Task: estimate the GGA-PBEsol result for Cd2Hg2SeTe3 [Pmm2].
Answer: volume of the unit cell (8 atoms) 261.8 Å³ and volume per atom 32.72 Å³

Task: estimate the GGA-PBEsol result for GeTe [Pm-3m].
Answer: volume of the unit cell (2 atoms) 46.41 Å³

Task: estimate the AM05 result for TaWMo2Si8 [I-4m2, No. 119].
Answer: volume of the unit cell 323.0 Å³ and number of formula units Z 2

Task: estimate the rev-vdW-DF2 result for BaSrGa [F-43m, No. 216].
Answer: volume of the unit cell (Z = 4) 500.0 Å³

Q: What does HSE12s give for Ti5In3 [Cmmm]?
A: The volume of the unit cell is 296.6 Å³ and the number of formula units Z is 2.

Task: estimate the rev-vdW-DF2 result for Sr2BiTaO6 [Pmm2].
Answer: volume of the unit cell (Z = 1) 168.4 Å³ and volume per atom 16.84 Å³

Q: What does SevenNet-0 (machine-learned potential) give for diamond cubic Si?
A: The volume of the unit cell (8 atoms) is 163.1 Å³.

Q: What does PET-OMat-S (machine-learned potential) give for Fe2Pt [C2/m, No. 12]?
A: The volume of the unit cell (12 atoms) is 160.4 Å³.

Q: What does GGA-PBEsol give for IrCo2Ga3 [P4/mmm, No. 123]?
A: The volume of the unit cell is 73.58 Å³ and the number of atoms in the cell is 6.

Task: estimate the HISS result for RbInSe [Cmcm, No. 63].
Answer: volume of the unit cell (12 atoms) 401.1 Å³

Q: What does r²SCAN give for CdZn3Te4 [Amm2, No. 38]?
A: The volume of the unit cell is 483.0 Å³, the number of formula units Z is 2 and the volume per atom is 30.19 Å³.

Task: estimate the r²SCAN result for YTa2C3 [P-3m1, No. 164].
Answer: volume of the unit cell (Z = 1) 74.46 Å³

Q: What does SevenNet-l3i5 (machine-learned potential) give for CaZn2Sb2 [P-3m1, No. 164]?
A: The volume of the unit cell is 131.1 Å³ and the number of formula units Z is 1.

Q: What does r²SCAN give for CoCr2SnO6 [R3, No. 146]?
A: The volume of the unit cell (hexagonal axes, 30 atoms) is 313.9 Å³ and the volume per atom is 10.46 Å³.

Task: estimate the rev-vdW-DF2 result for AlBN2 [P-6m2].
Answer: volume of the unit cell (4 atoms) 45.76 Å³ and volume per atom 11.44 Å³

Task: estimate the vdW-DF3-opt2 result for NiPS3 [C2/m, No. 12].
Answer: volume of the unit cell (20 atoms) 359.0 Å³ and volume per atom 17.95 Å³